[HSE06] AgCl6Cs3K2 [C2/m, #12]: calculated minimum vertical gap between the valence and conduction bands = 4.77 eV, calculated energy gap including spin-orbit interaction = 4.73 eV
[LDA] Ba2Pt2Ga2SnPbGe2 [C2] (remark: doubtful: it includes the strain energy of another functional's geometry): energy relative to the composition-weighted average of BaPtGaSnGe and BaPtGaPbGe in their Aem2 forms = 2.182 meV atom⁻¹
[r2SCAN] AlGa8 [I4/mmm, #139]: density of states at the Fermi level = 0.36 per eV per atom
[r2SCAN+rVV10] C12H8Br2O [Ccc2, #37]: calculated minimum vertical gap between the valence and conduction bands = 3.45 eV
[r2SCAN] La4Pt7 [C222, #21]: R(450 nm) = 44 %, R(550 nm) = 43 %, R(633 nm) = 41 %, R(650 nm) = 41 %
[r2SCAN+SOC] ordered In0.5Al0.5As0.375Sb0.625 [Cm, #8]: calculated largest spacing between adjacent energy levels near the Fermi level = 0.465 eV, calculated gap between the highest occupied and lowest unoccupied levels = 0.465 eV
[r2SCAN] AgPdSn [P4/nmm, #129]: V_zz at the Pd nucleus = -1.65 ×10²¹ V/m², EFG asymmetry (Pd) = 0.00, abs(C_Q) for Pd = 26.4 MHz, highest Pd NQR frequency = 7.92 MHz, V_zz at the Ag nucleus = -4.51 ×10²¹ V/m², EFG asymmetry (Ag) = 0.00
[r2SCAN] BiPd [P63/mmc, #194]: ΔH_f = -0.3 eV/atom
[r2SCAN with HSE06 band edges] Bi6CaO20V4 [P-1, #2], lanthanum substituting for calcium, at the chemical potential limit most favorable to the defect (remark: further charges may be stable): E_form at the VBM (q = +1) = -2.75 eV
[r2SCAN+rVV10] Bi2S4Sn3Te2 [R-3m, #166]: ΔH_f = -0.4 eV/atom
[r2SCAN+U] Mg3VO4 [Pm-3m]: conduction-band effective mass = 0.38 mₑ
[r2SCAN] ordered Mg0.75Cd0.125Zn0.125O [P4/mmm, #123]: density ρ = 4.69 g/cm³, energy above the lowest-energy combination of other phases = 79 meV atom⁻¹, crystal binding energy relative to isolated atoms = 4.73 eV/atom
[r2SCAN] T′-phase CuLa2O4: bulk modulus B_0 = 139 GPa; vs expt.: CuLa2O4 (Cmce): bulk modulus 122 GPa (ceramic, corrected to zero porosity)
[r2SCAN+rVV10] O8S2Te [C2/m, #12]: m* of holes at 3° from the normal to (001) = 4.0 mₑ, hole effective mass m_h* at 3° from [100] = 8.1 mₑ, hole effective mass along the b axis = 23 mₑ
[r2SCAN] CuPd5 [C2/m, #12]: V_zz at the Cu nucleus = -0.44 ×10²¹ V/m², EFG asymmetry (Cu) = 0.01, abs(C_Q) for Cu = 2.34 MHz, highest Cu NQR frequency = 1.17 MHz
[r2SCAN+DMFT on the frontier bands at 600 K, paramagnetic] Ba3Mo2O9Zr [C2, #5], bands: r2scan, kelvin: 600: PM-phase gap of the frontier-band model within DMFT = 0.0 eV, frontier-band DMFT long-time local moment = 1 μ_B